Simulation summary

[rev-vdW-DF2] TiPtSe2Te2 [P-3m1]: magnetic moment = 0.29 μB per formula unit
[DFT-r2SCAN] SrPbZnReO6 [I-4] (remark: another spin order may be lower): total spin moment = 1.0 μB/formula unit
[r²SCAN+U+rVV10] Hg2MnBr6 [P-31m]: net magnetisation = 0.00 μB per formula unit
[DFT-r2SCAN] Ti2Si2O7 [C2/m] (remark: doubtful: it relaxed to a cell whose proportions differ from the given one's by over 8%; other calculations of this phase find no net moment): total magnetic moment = 2.00 μB/formula unit
[DFT-r2SCAN] GdCoIn5 [P4/mmm]: total spin moment per formula unit = 0.00 μB
[r²SCAN+rVV10] ZnAu2SiS4 [P-42c]: total magnetic moment = 0.00 μB/formula unit
[r²SCAN+rVV10] MgSnI4 [P-3m1]: total spin moment = 0.00 μB/formula unit
[DFT-r2SCAN] Y4Ge3SiO14 [R-3m]: magnetic moment per formula unit = 0.00 μB
[DFT-PBEsol] Ir2Ni10CuAu3 [Pmmm] (remark: doubtful; another spin order may be lower): magnetic moment per formula unit = 3.21 μB
[revTPSS] CsMnBr3 [P6_3/mmc] (remark: in its own antiferromagnetic order): net magnetic moment = 0.00 μB/formula unit
[DFT-r2SCAN] CaCo5 [P6/mmm] (remark: doubtful: the cells may be in different spin or electronic states, so their differences needn't come from the stated change): total magnetic moment = 8.44 μB per formula unit
[r²SCAN+rVV10] SbF3 [Ama2]: net magnetisation = 0.00 μB per formula unit
[DFT-PBEsol] HfAl2B6 [P6/mmm]: net moment = 0.00 μB/formula unit
[DFT-r2SCAN] Ti2W13Mn [R-3m]: total spin moment per formula unit = 1.04 μB
[r²SCAN+rVV10] YSb3Te6 [R3m]: net magnetic moment = 0.00 μB/formula unit
[DFT-PBEsol] AlTi4N3 [P6_3/mmc]: total spin moment = 0.00 μB per formula unit
[DFT-HSE06] Fe2Ni7 [P-31m] (remark: doubtful: the cells may be in different spin or electronic states, so their differences needn't come from the stated change): net moment per formula unit = 12.50 μB
[r²SCAN+D3] Cs2AgF4 [Cmce]: total spin moment per formula unit = 1.00 μB
[r²SCAN+U] Na4MgNi4O10 [P1]: net moment = 2.00 μB/formula unit
[DFT-r2SCAN] Co4NiIr4 [I4/mmm]: magnetic moment = 0.00 μB/formula unit
[DFT-r2SCAN] NiAs-type CoS: total spin moment = 0.00 μB/formula unit
[DFT-r2SCAN] Zr3Ni16Ru4P6 [R3m]: magnetic moment = 0.00 μB per formula unit
[r²SCAN+rVV10] MgTeO4 [P2/c]: M_tot per f.u. = 0.00 Bohr magnetons
[MS2] Na2MnGe2Se6 [I4/mcm] (remark: in its own antiferromagnetic order): net moment per formula unit = 0.00 μB